DFT results

formula; symmetry; theory; transport spin polarisation Pt (negative for minority spin) [%]; minimum plasma frequency over all directions [eV]; intraband plasma frequency maximised over crystal directions [eV]; resistivity–mean free path product [10⁻¹⁶ Ω m²]; product of bulk resistivity and mean free path along the most favourable axis [10⁻¹⁶ Ω m²]; ρλ along the worst axis [10⁻¹⁶ Ω m²]
Al1 Pd1 Sc2; Fm-3m, no. 225; r2SCAN; 0.00; 5.01; 5.01; 11.3; 11.3; 11.3